Computed values

EuZn<sub>3</sub>Si<sub>3</sub> (space group P6<sub>3</sub>/mmc, No. 194) was studied in PBE+U (remark: another spin order may be lower), where its net moment m per formula unit equals 7.22 μ_B. VWB<sub>4</sub> (space group P6<sub>3</sub>mc, No. 186) was studied in r2SCAN, where its total spin moment per formula unit equals 0.00 μB. Within r2SCAN+rVV10, Lu<sub>3</sub>BiS<sub>6</sub> (space group P2<sub>1</sub>/m, No. 11) is found to have a magnetic moment of 0.00 μB per formula unit. Within r2SCAN, CsErO2 (space group P63/mmc) (remark: 4f moments left out) is found to have a magnetic moment of 0.00 μB/formula unit. Be12Cr (space group I4/mmm) was studied in PBEsol, where its magnetic moment per formula unit equals 1.40 μB. Within r2SCAN, TiNiPt2 (space group Cmcm) is found to have a magnetic moment of 0.00 μB per formula unit. Within r2SCAN+rVV10, IrSb<sub>2</sub>O<sub>5</sub> (space group Cc, No. 9) (remark: the magnetic order is undecided) is found to have a total spin moment of 0.2 μB per formula unit. Within HSE06, RuPtPdCu (space group F-43m) (remark: another spin order may be lower) is found to have a total magnetic moment of 3.44 μB per formula unit. FeIr<sub>8</sub> (space group I4/mmm, No. 139) was studied in HSE06, where its magnetic moment per formula unit equals 1.63 μB. Within r2SCAN+rVV10, Y<sub>4</sub>C<sub>2</sub>Te (space group R-3m, No. 166) is found to have a magnetic moment of 0.25 μB/formula unit. Within r2SCAN, PtCuAl (space group P4/nmm) is found to have a total spin moment of 0.00 μB per formula unit. Within r2SCAN+rVV10, ZnB2O4 (space group Pc, #7) is found to have a magnetic moment per formula unit of 0.00 μB. Ru<sub>2</sub>RhPt<sub>6</sub> (space group C2/m, No. 12) was studied in r2SCAN, where its magnetic moment equals 0.00 μB/formula unit. BiGa2O6 (space group P42/mnm) was studied in r2SCAN (remark: the magnetic order is undecided), where its magnetic moment per formula unit equals 1.00 μB. Within r2SCAN, La<sub>3</sub>Bi<sub>3</sub>O<sub>11</sub> (space group Pn-3, No. 201) is found to have a magnetic moment of 0.00 μB/formula unit. Within LDA, LaFeTe<sub>3</sub> (space group Pm-3m, No. 221) (remark: another spin order may be lower) is found to have a total magnetic moment of 1.98 μB per formula unit.